self-consistent phonons (a learned potential corrected by r²SCAN, on DFT's structure as the potential relaxed it when warm) gives Sr3Cu2H9 (space group P-3m1) (temperature: 300) a lowest static frequency in the superlattice at 300 K by SCPH in a potential corrected to r2SCAN of -71 cm⁻¹, a static frequency of the softest mode that doubles the cell at 300 K by SCPH in a potential corrected to r2SCAN of -71 cm⁻¹, a static frequency of the lowest optical mode at Γ at 300 K by SCPH in a potential corrected to r2SCAN of 18 cm⁻¹ and an anharmonicity σ at 300 K by SCPH in a potential corrected to r2SCAN of 0.51.